Simulation summary

1. Pt1 S1 Te1 in No. 12: r2SCAN+rVV10 mean Bader charge (Pt) -0.01 e, mean Bader charge (Te) 0.42 e, mean Bader charge (S) -0.41 e
2. Ba2 Cr1 In1 Te5 in No. 36: r2SCAN+rVV10 mean Bader charge (Ba) 1.40 e, mean Bader charge (In) 0.78 e, mean Bader charge (Cr) 1.07 e, mean Bader charge (Te) -0.93 e
3. As1 Bi5 Ca8 in No. 82: r2SCAN+rVV10 mean Bader charge (Ca) 1.37 e, mean Bader charge (Bi) -1.78 e, mean Bader charge (As) -2.04 e
4. Mg1 Mn3 P4 Rh3 in No. 187: DFT-r2SCAN mean Bader charge (Mg) 1.68 e, mean Bader charge (Mn) 0.85 e, mean Bader charge (Rh) -0.41 e, mean Bader charge (P) -0.75 e
5. Ag2 F1 O1 in No. 74: DFT-r2SCAN mean Bader charge (Ag) 0.83 e, mean Bader charge (O) -0.92 e, mean Bader charge (F) -0.73 e
6. Ca1 Mn1 O1 S1 in No. 62: DFT-r2SCAN mean Bader charge (Ca) 1.55 e, mean Bader charge (Mn) 1.29 e, mean Bader charge (O) -1.42 e, mean Bader charge (S) -1.42 e
7. Ag1 Cs1 Pu1 Se3 in No. 63: r2SCAN+rVV10 mean Bader charge (Cs) 0.80 e, mean Bader charge (Ag) 0.19 e, mean Bader charge (Pu) 1.80 e, mean Bader charge (Se) -0.93 e
8. In1 La2 Ni2 Pt5 in No. 127: DFT-r2SCAN mean Bader charge (La) 1.58 e, mean Bader charge (Ni) 0.03 e, mean Bader charge (Pt) -0.77 e, mean Bader charge (In) 0.66 e
9. Sc4RhPd2Ag in R-3m: DFT-r2SCAN mean Bader charge (Sc) 1.58 e, mean Bader charge (Rh) -1.83 e, mean Bader charge (Pd) -1.64 e, mean Bader charge (Ag) -1.22 e
10. Bi4 Hf1 Zr1 in No. 10: r2SCAN+rVV10 mean Bader charge (Hf) 0.84 e, mean Bader charge (Zr) 0.96 e, mean Bader charge (Bi) -0.45 e
11. La2Pd4AlGe3 in P-4m2: DFT-r2SCAN mean Bader charge (La) 1.60 e, mean Bader charge (Pd) -1.06 e, mean Bader charge (Al) 1.47 e, mean Bader charge (Ge) -0.14 e
12. As1 Cu2 Pd3 in No. 65: DFT-r2SCAN mean Bader charge (Pd) -0.20 e, mean Bader charge (Cu) 0.25 e, mean Bader charge (As) 0.11 e
13. CsSi2BO6 in I41/acd: DFT-r2SCAN mean Bader charge (Cs) 0.90 e, mean Bader charge (Si) 3.35 e, mean Bader charge (B) 2.47 e, mean Bader charge (O) -1.68 e
14. TlLuBeS3 in Cmcm: DFT-r2SCAN mean Bader charge (Tl) 0.69 e, mean Bader charge (Lu) 1.98 e, mean Bader charge (Be) 1.67 e, mean Bader charge (S) -1.45 e
15. Cl1 Fe1 O7 Te3 in No. 14: r2SCAN+U+rVV10 mean Bader charge (Fe) 1.94 e, mean Bader charge (Te) 2.45 e, mean Bader charge (Cl) -0.68 e, mean Bader charge (O) -1.23 e
16. Ge4 Ir1 Pt3 in No. 6: DFT-r2SCAN mean Bader charge (Ir) -0.63 e, mean Bader charge (Pt) -0.63 e, mean Bader charge (Ge) 0.63 e
17. Ag6 Sc1 Y5 in No. 65: DFT-r2SCAN mean Bader charge (Y) 1.59 e, mean Bader charge (Sc) 1.51 e, mean Bader charge (Ag) -1.58 e
18. Al8 Ca3 Sc1 in No. 156: DFT-r2SCAN mean Bader charge (Ca) 1.25 e, mean Bader charge (Sc) 1.38 e, mean Bader charge (Al) -0.64 e
19. Sr3Ga2ZrO8 in P-3m1: DFT-r2SCAN mean Bader charge (Sr) 1.63 e, mean Bader charge (Ga) 1.89 e, mean Bader charge (Zr) 2.64 e, mean Bader charge (O) -1.41 e
20. Th(C2O4)2·2H2O in No. 15: r2SCAN+rVV10 mean Bader charge (Th) 2.97 e, mean Bader charge (H) 0.64 e, mean Bader charge (C) 1.75 e, mean Bader charge (O) -1.26 e
21. SnV4Te8 in F-43m: r2SCAN+rVV10 mean Bader charge (Sn) 0.71 e, mean Bader charge (V) 1.15 e, mean Bader charge (Te) -0.66 e
22. Al1 Ca1 F1 Ge1 in No. 129: DFT-r2SCAN mean Bader charge (Ca) 1.60 e, mean Bader charge (Al) 1.77 e, mean Bader charge (Ge) -2.49 e, mean Bader charge (F) -0.88 e
23. Sr6IrGa in Amm2: DFT-r2SCAN mean Bader charge (Sr) 0.51 e, mean Bader charge (Ir) -2.20 e, mean Bader charge (Ga) -0.87 e
24. Ba1 Ca1 Zn2 in No. 123: DFT-r2SCAN mean Bader charge (Ba) 1.02 e, mean Bader charge (Ca) 1.29 e, mean Bader charge (Zn) -1.15 e
25. W4O10(PO4) in P212121: r2SCAN+U mean Bader charge (W) 3.23 e, mean Bader charge (P) 3.93 e, mean Bader charge (O) -1.20 e
26. Ag3Al2F9 in R-3c: DFT-r2SCAN mean Bader charge (Ag) 0.84 e, mean Bader charge (Al) 2.63 e, mean Bader charge (F) -0.86 e
27. Ca1 Cl2 Fr2 I2 in No. 139: r2SCAN+rVV10 mean Bader charge (Fr) 0.84 e, mean Bader charge (Ca) 1.57 e, mean Bader charge (I) -0.79 e, mean Bader charge (Cl) -0.84 e
28. In1 Mn1 Na2 Se4 in No. 10: DFT-r2SCAN mean Bader charge (Na) 0.85 e, mean Bader charge (Mn) 1.23 e, mean Bader charge (In) 1.28 e, mean Bader charge (Se) -1.05 e
29. Ag2 Al1 Sb1 Te4 in No. 82: r2SCAN+rVV10 mean Bader charge (Ag) 0.16 e, mean Bader charge (Al) 1.98 e, mean Bader charge (Sb) 0.62 e, mean Bader charge (Te) -0.73 e
30. Ca1 Pt3 Y2 in No. 123: DFT-r2SCAN mean Bader charge (Ca) 1.38 e, mean Bader charge (Y) 1.76 e, mean Bader charge (Pt) -1.63 e
31. As1 Co1 Ta1 in No. 189: DFT-r2SCAN mean Bader charge (Ta) 1.26 e, mean Bader charge (Co) -0.20 e, mean Bader charge (As) -1.06 e
32. Br6 In1 Li1 Mg1 in No. 163: r2SCAN+rVV10 mean Bader charge (Li) 0.92 e, mean Bader charge (Mg) 1.71 e, mean Bader charge (In) 1.54 e, mean Bader charge (Br) -0.70 e